First-principles data

Mn3FeSn2(PO4)6 (space group P1) was studied in r²SCAN+U, where its volume of the unit cell equals 446.0 Å³ and its number of atoms in the cell equals 36.
cobalt aluminide (space group P4/mmm) was studied in MACE-MPA-0 (machine-learned potential), where its volume of the conventional unit cell (Z = 1) equals 23.16 Å³ and its volume per atom equals 11.58 Å³.
Within r²SCAN, Sc4Ni2In3Si (space group P2/m) is found to have a volume of the unit cell (Z = 4) of 760.0 Å³.
Within r²SCAN+D3(BJ), NaH2I (space group P21/m) is found to have a cell volume V of 187.0 Å³, a number of atoms in the cell of 8 and a volume per atom of 23.38 Å³.